Calculated properties

HSE06 run on amorphous silicon-oxygen (33.3 at.% Si and 66.7 at.% O), sulfur replacing silicon (SSi) (remark: this method missed its lab check; a learned potential made the glass; HSE06 spreads holes too much in silica; often inside a band) finished: standard deviation of the vertical +1 → +2 trap level above the valence band edge, taken over sites = 0.25 eV